hexagonal intermetallic YPd4Ga6 (P-6m2) by r²SCAN -> Fermi-level density of states 0.35 per eV per atom
AgInTe2 (I-42d), +0.75% uniaxial strain along [110] by r²SCAN -> strain-induced change in total energy 0.234 meV atom⁻¹, uniaxial stress (+ tensile, − compressive) 0.291 GPa
rhombohedral NiTiO3 (nickel titanium trioxide) (R-3), temperature: 300 by Boltzmann equation in PET-OMat, on a structure that the potential relaxed and DFT didn't -> average phonon thermal conductivity at 300 K from Boltzmann transport with an ML potential 9.32 W/(m K), MLIP-BTE lattice thermal conductivity κL in the best-conducting direction at 300 K 9.89 W/(m K), MLIP-BTE phonon thermal conductivity at 300 K, minimised over all directions 9.03 W/(m K), lattice thermal conductivity anisotropy ratio κ_max/κ_min at 300 K (BTE, machine-learned potential) 1.09, average isotopically pure lattice thermal conductivity at 300 K (BTE, machine-learning potential) 9.40 W/(m K), phonon ⟨Γ/ω⟩ at 300 K (MLIP, BTE) 2.59 %
B2 TiOs (Pm-3m) by r²SCAN + SOC (remark: The undoped crystal's own electrons and holes change the coefficient by 10 μV/K or more up to 10²¹ per cm³ at 300 K, up to 10²¹ at 600 K and up to 10²¹ at 900 K, and the second set's often at heavier doping and lower temperature too. Those values hang on the overlap, and on giving electrons and holes the same relaxation time. HSE06 gives these bands no gap) -> S (undoped, 300 K) 3 uV/K, S (undoped, 600 K) 6 uV/K, S (undoped, 900 K) 9 uV/K
Pb3YTe4 (Cmmm) by r²SCAN -> formation energy from the elements -0.73 eV atom⁻¹
tetragonal intermetallic Rh3PdZn4 (P4/mmm) by r²SCAN -> reflectance at a wavelength of 450 nm 52 %, reflectance at a wavelength of 550 nm 53 %, reflectance at a wavelength of 633 nm 53 %, reflectance at a wavelength of 650 nm 53 %
4H-carborundum, point defect Be_Si, Wyckoff site 2b, x = 1/3, y = 2/3, z = 0.25 by HSE06 -> FWHM at 300 K of the luminescence from electron capture by a centre of charge -1 0.56 eV
trigonal intermetallic Nb3WMn8 (P3m1) by r²SCAN (remark: metallic, and in good metals electrons carry most of the heat) -> Pugh ratio (K/G) 1.14, longitudinal wave speed cL 5.47 km s⁻¹, transverse elastic wave velocity vt 3.47 km s⁻¹, mean sound velocity vm 3.82 km s⁻¹, Debye temperature 468 K, minimal lattice thermal conductivity (k_min) 1.2 W/(m K)